r2SCAN meta-GGA predicts that monoclinic Er2 Mo1 O6 [P2/c, No. 13] (remark: 4f levels left out) has a theoretical bandgap energy of 2.8 eV.